Simulation summary

formula; symmetry; system; method; result
ordered Sr3SbAs0.5P0.5; P2_1/c, no. 14; -; r2SCAN+rVV10; "isochoric heat capacity (50 K) 61.5 J/(mol K); isochoric heat capacity (100 K) 98.0 J/(mol K); isochoric heat capacity (200 K) 116.5 J/(mol K); isochoric heat capacity (298 K) 121.0 J/(mol K); isochoric heat capacity (600 K) 123.5 J/(mol K); isochoric heat capacity (1000 K) 124.5 J/(mol K)"
strontium vanadium arsenide (SrV2As2); I4/mmm, no. 139; -; r²SCAN; "energy above hull 21 meV/atom; cohesive energy 4.22 eV/atom; states at Fermi level 0.42 per eV per atom; unenhanced Sommerfeld coefficient 5.00 mJ/(mol K²); density 5.47 g/cm³"
PdNF; P-1, no. 2; -; r2SCAN+rVV10; "energy above hull 111 meV/atom; cohesive energy 3.99 eV/atom; states at Fermi level 0.29 per eV per atom; unenhanced Sommerfeld coefficient 2.04 mJ/(mol K²); density 5.68 g/cm³"
TiPd3Au2; Cmmm; -; PBEsol+DMFT; electronic heat capacity coefficient γ 8.160 mJ/(mol K²)
La2NiIr intermetallic; Amm2, no. 38; -; r²SCAN; "energy above hull 27 meV/atom; cohesive energy 5.46 eV/atom; states at Fermi level 0.59 per eV per atom; unenhanced Sommerfeld coefficient 5.56 mJ/(mol K²); density 9.38 g/cm³; formation energy with spin-orbit coupling -0.531 eV/atom"
Sc4Ag intermetallic; I4/mmm, no. 139; -; r²SCAN; "energy above hull 50 meV/atom; cohesive energy 3.86 eV/atom; states at Fermi level 0.81 per eV per atom; unenhanced Sommerfeld coefficient 9.60 mJ/(mol K²); density 4.11 g/cm³"
cobalt aluminum silicide (CoAl6Si2); P-62m, no. 189; -; r²SCAN; "energy above hull 73 meV/atom; cohesive energy 4.06 eV/atom; states at Fermi level 0.18 per eV per atom; unenhanced Sommerfeld coefficient 3.69 mJ/(mol K²); density 3.38 g/cm³"
HfCoNiGa intermetallic; F-43m, no. 216; (110) surface, 8.5 Å film; PBEsol+DMFT; electronic heat capacity coefficient γ 11.632 mJ/(mol K²)
hafnium platinum phosphide (HfPt5P); P4/mmm, no. 123; -; r²SCAN; "energy above hull 2 meV/atom; cohesive energy 6.31 eV/atom; states at Fermi level 0.35 per eV per atom; unenhanced Sommerfeld coefficient 5.67 mJ/(mol K²); density 17.79 g/cm³; formation energy with spin-orbit coupling -0.824 eV/atom"
NaCl-type yttrium antimonide (YSb); -; -; r2SCAN+rVV10; "specific heat at 300 K 0.233 J/(g K); electrons part of heat capacity 0.2 J/(mol K)"
thorium ruthenium osmium germanide (ThRuOsGe2); I-4m2, no. 119; -; r²SCAN; "energy above hull 1 meV/atom; cohesive energy 6.24 eV/atom; states at Fermi level 0.46 per eV per atom; unenhanced Sommerfeld coefficient 5.40 mJ/(mol K²); density 12.12 g/cm³; formation energy with spin-orbit coupling -0.620 eV/atom"
Ta2NbTe6; C2/m; -; r2SCAN+rVV10; "energy above hull 7 meV/atom; cohesive energy 4.74 eV/atom; states at Fermi level 0.40 per eV per atom; unenhanced Sommerfeld coefficient 8.46 mJ/(mol K²); density 8.22 g/cm³; formation energy with spin-orbit coupling -0.462 eV/atom"